Calculated properties

## lanthanum nickel germanide La$_2$NiGe$_3$ (space group Fmmm, No. 69)
r²SCAN results
convex hull distance ΔE$_{hull}$: 0.0 meV/atom
cohesive energy per atom: 4.90 eV/atom
electronic density of states at the Fermi level N(E$_F$): 0.52 per eV per atom
unenhanced Sommerfeld coefficient γ: 7.38 mJ/(mol K²)
mass density: 6.88 g/cm³

## intermetallic VNiAl$_2$ (space group P4/mmm, No. 123)
r²SCAN results
convex hull distance ΔE$_{hull}$: 89 meV/atom
cohesive energy per atom: 4.55 eV/atom
electronic density of states at the Fermi level N(E$_F$): 0.49 per eV per atom
unenhanced Sommerfeld coefficient γ: 4.68 mJ/(mol K²)
mass density: 5.12 g/cm³

## barium platinum arsenide Ba$_3$PtAs (space group P2$_1$/c, No. 14)
r²SCAN+rVV10 results
convex hull distance ΔE$_{hull}$: 43 meV/atom
cohesive energy per atom: 4.18 eV/atom
electronic density of states at the Fermi level N(E$_F$): 0.43 per eV per atom
unenhanced Sommerfeld coefficient γ: 5.10 mJ/(mol K²)
mass density: 6.39 g/cm³
E$_{form}$ (SOC): -0.979 eV/atom

## intermetallic Cu$_2$AuAl (space group Pmmn, No. 59)
r²SCAN results
convex hull distance ΔE$_{hull}$: 0.0 meV/atom
cohesive energy per atom: 3.95 eV/atom
electronic density of states at the Fermi level N(E$_F$): 0.27 per eV per atom
unenhanced Sommerfeld coefficient γ: 2.56 mJ/(mol K²)
mass density: 10.72 g/cm³
E$_{form}$ (SOC): -0.263 eV/atom